Simulation summary

1. SrLaCoH6 in F-43m: PET-OMat-S (machine-learned potential) G_Hill 32.31 GPa, isotropic Young's modulus in the Voigt–Reuss–Hill (VRH) scheme 82.55 GPa, C11 116.4 GPa, C12 34.48 GPa, C44 27.56 GPa, Poisson's ratio ν_H in the Hill approximation 0.277
2. Au4ZnGe2 in P4/mmm, No. 123: PET-OMat-S (machine-learned potential) G_Hill 8.54 GPa, isotropic Young's modulus in the Voigt–Reuss–Hill (VRH) scheme 24.81 GPa, C11 101.4 GPa, C12 69.53 GPa, C13 86.32 GPa, C33 105.7 GPa
3. Zr2GeC in R3m, No. 160: MACE-MPA-0 (machine-learned potential) G_Hill 73.27 GPa, isotropic Young's modulus in the Voigt–Reuss–Hill (VRH) scheme 187.4 GPa, C11 248.1 GPa, C12 94.41 GPa, C13 90.15 GPa, C33 226.5 GPa
4. MgCdPtO4 in Imma: SevenNet-l3i5 (machine-learned potential) G_Hill 36.57 GPa, isotropic Young's modulus in the Voigt–Reuss–Hill (VRH) scheme 99.94 GPa, highest Gamma-point phonon wavenumber of the calculated cell 597.7 1/cm, Poisson's ratio ν_H in the Hill approximation 0.366, polycrystalline longitudinal sound velocity 4.839 km s⁻¹, transverse wave speed c_T in a polycrystalline solid 2.222 km s⁻¹